DFT results

Within RPBE, orthorhombic Cr3B4 (space group Immm) is found to have a M_tot per f.u. of 0.00 μB.

tetragonal Pd2AuBi (space group P4/mmm) was studied in r2SCAN+rVV10, where its magnetic moment equals 0.00 μB/formula unit.

rhombohedral Fe3AlO6 (space group R32) was studied in PBE+U, where its M_tot equals 0.00 μB per formula unit.

Within r2SCAN+rVV10, tetragonal LiCrS2 (space group I41/amd) is found to have a magnetic moment of 0.00 μB per formula unit.

orthorhombic Mg3BeO4 (space group Cmc21) was studied in HSE06, where its total magnetic moment equals 0.00 μB per formula unit.

Within r2SCAN, Cr5Rh6Si (space group Immm) is found to have a total magnetic moment of 0.00 μB/formula unit.

Within r2SCAN+U, tetragonal Ba3V2O7 (space group I4/mmm) is found to have a total spin moment of 0.00 μB/formula unit.

Within r2SCAN+rVV10, orthorhombic CdIn2SnN4 (space group Pmc21) is found to have a total spin moment of 0.00 μB per formula unit.

tetragonal TaTlP2 (space group I4/mcm) was studied in r2SCAN+rVV10, where its total magnetic moment equals 0.00 μB per formula unit.

Nd2SbTe3 (space group P-4m2) was studied in r2SCAN+rVV10 (remark: 4f moments left out), where its total spin moment equals 0.00 μB per formula unit.

orthorhombic K2NaInAs2 (space group Ibam) was studied in r2SCAN+rVV10, where its net magnetic moment equals 0.00 μB per formula unit.

Ir2NbAl (space group P63/mmc) was studied in PBE, where its magnetic moment equals 0.00 μB/formula unit.